First-principles data

[r²SCAN] Ba2 Zn1 (space group I4/mmm): root mean square Fermi speed = 0.43 ×10⁶ m/s, coupling weighted logarithmic mean phonon energy = 7.6 meV, coupling weighted root mean square phonon energy = 8.6 meV, lambda times mean square phonon energy = 36 meV², phonon energy below which half of lambda lies = 7.9 meV, highest phonon energy = 13 meV
[r²SCAN] Cu4 Ru1 Y5 (space group P4/mmm): root mean square Fermi speed = 0.49 ×10⁶ m/s, coupling weighted logarithmic mean phonon energy = 11 meV, coupling weighted root mean square phonon energy = 13 meV, lambda times mean square phonon energy = 74 meV², phonon energy below which half of lambda lies = 11 meV, highest phonon energy = 25 meV